According to r2SCAN+rVV10, BiSbSe3 [Pnma] has an isochoric heat capacity (50 K) of 63.0 J/(mol K), an isochoric heat capacity (100 K) of 100.0 J/(mol K), an isochoric heat capacity (200 K) of 117.5 J/(mol K), an isochoric heat capacity (298 K) of 121.5 J/(mol K), an isochoric heat capacity (600 K) of 124.0 J/(mol K) and an isochoric heat capacity (1000 K) of 124.5 J/(mol K).
According to r2SCAN, MgZrCoPt intermetallic [No. 216] has an energy above hull of 26 meV/atom, a cohesive energy of 5.11 eV/atom, a states at Fermi level of 0.35 per eV per atom, an unenhanced Sommerfeld coefficient of 3.28 mJ/(mol K²), a density of 9.40 g/cm³ and a formation energy with spin-orbit coupling of -0.648 eV/atom.
According to PBEsol+DMFT, MoPt3 [R-3m] has an electronic heat capacity coefficient γ of 8.984 mJ/(mol K²).
According to PBEsol+DMFT, CrRu2Rh6 [C2/m] (+1.2% biaxial strain in the (001) plane) has an electronic heat capacity coefficient γ of 30.573 mJ/(mol K²).
At the r2SCAN level, Ba1 Bi1 Mg2 Sb1 [No. 156] shows a lowest optical phonon at the zone centre (negative if imaginary) of 61.10 cm⁻¹, a mean linear thermal expansion coefficient at 300 K of 13.62 10⁻⁶/K, a thermal expansion coefficient across the c axis at 300 K of 12.41 10⁻⁶/K, a thermal expansion coefficient along the c axis at 300 K of 16.03 10⁻⁶/K, a mean Grüneisen parameter at 300 K of 1.292 and a heat capacity at constant pressure at 300 K of 121.60 J/(mol K).
At the PBEsol+DMFT level, C1 Hf1 Mo1 N1 [No. 156] shows an electronic heat capacity coefficient γ of 4.028 mJ/(mol K²).
According to a learned potential, quasi-harmonic to first order, at constant pressure, without any electrons' part, on a structure that the potential relaxed and DFT didn't, MgAl2O4 spinel has a heat capacity at constant pressure at 300 K by a learned potential of 114.8 J/(mol K). In experiments on MgAl2O4 (Fd-3m), the heat capacity is 113 J/(mol K) (spinel).
According to r2SCAN, Rb2CuRhCl6 [Fm-3m] has a vibrational entropy (50 K) of 62 J/(mol K), a vibrational entropy (100 K) of 163 J/(mol K), a vibrational entropy (200 K) of 308 J/(mol K), a vibrational entropy (298 K) of 401 J/(mol K), a vibrational entropy (600 K) of 572 J/(mol K) and a vibrational entropy (1000 K) of 698 J/(mol K).
At the r2SCAN level, As2 Ca2 Mg2 O1 [No. 139] shows an isochoric heat capacity (50 K) of 29.4 J/(mol K), an isochoric heat capacity (100 K) of 87.5 J/(mol K), an isochoric heat capacity (200 K) of 140.0 J/(mol K), an isochoric heat capacity (298 K) of 156.8 J/(mol K), an isochoric heat capacity (600 K) of 170.1 J/(mol K) and an isochoric heat capacity (1000 K) of 172.9 J/(mol K).
According to PBEsol+DMFT, CaNi2Al2 intermetallic [No. 69] has an electronic heat capacity coefficient γ of 7.235 mJ/(mol K²).
According to r2SCAN, Rh5In7 [I4mm] has an energy above hull of 105 meV/atom, a cohesive energy of 4.05 eV/atom, a states at Fermi level of 0.61 per eV per atom, an unenhanced Sommerfeld coefficient of 17.3 mJ/(mol K²) and a density of 9.27 g/cm³.
At the r2SCAN level, MoN2 (molybdenum nitride) [No. 194] shows an isochoric heat capacity (50 K) of 1.5 J/(mol K), an isochoric heat capacity (100 K) of 9.6 J/(mol K), an isochoric heat capacity (200 K) of 29.1 J/(mol K), an isochoric heat capacity (298 K) of 44.1 J/(mol K), an isochoric heat capacity (600 K) of 63.9 J/(mol K) and an isochoric heat capacity (1000 K) of 70.5 J/(mol K).